Calculated properties

HSE06+D3 run on thallium telluride Tl₂Te [No. 194] finished: density = 8.52 g/cm³, energy above competing phases = 54 meV/atom
r2SCAN meta-GGA run on LaTc2C2 [I4/mmm], no spin finished: density = 7.69 g/cm³, cohesive energy = 6.36 eV/atom, states at Fermi level = 0.84 per eV per atom